First-principles data

[r2SCAN meta-GGA] Nb4WRh (P2/m): real part of the dielectric function at 633 nm = -13, imaginary part of the relative permittivity at 633 nm = 31
[r2SCAN+rVV10] monoclinic zirconium niobium telluride (ZrNbTe4) (C2/m, No. 12): real part of the dielectric function at 633 nm = 3.5, imaginary part of the relative permittivity at 633 nm = 7.2
[r2SCAN meta-GGA] rhombohedral intermetallic BaAu9In2 (R-3m, No. 166): real part of the dielectric function at 633 nm = -5.9, imaginary part of the relative permittivity at 633 nm = 15
[r2SCAN meta-GGA] hexagonal intermetallic LaRuZn (P-62m, No. 189): real part of the dielectric function at 633 nm = -10, imaginary part of the relative permittivity at 633 nm = 32
[r2SCAN meta-GGA] YPdSi (Pmmn): real part of the dielectric function at 633 nm = 4.9, imaginary part of the relative permittivity at 633 nm = 15
[r2SCAN meta-GGA] rhombohedral hafnium tin sulfide (Hf4SnS8) (R-3m, No. 166): real part of the dielectric function at 633 nm = 6.3, imaginary part of the relative permittivity at 633 nm = 1.1
[r2SCAN meta-GGA] rhombohedral strontium copper sulfide (SrCu3S3) (R-3, No. 148): real part of the dielectric function at 633 nm = 4.6, imaginary part of the relative permittivity at 633 nm = 0.99
[r2SCAN+rVV10] monoclinic mercury indium fluoride (HgIn3F3) (P21/m, No. 11): real part of the dielectric function at 633 nm = 7.7, imaginary part of the relative permittivity at 633 nm = 8.8
[r2SCAN+rVV10] tetragonal nickel manganese selenide (NiMnSe2) (P4/mmm, No. 123): real part of the dielectric function at 633 nm = 11, imaginary part of the relative permittivity at 633 nm = 16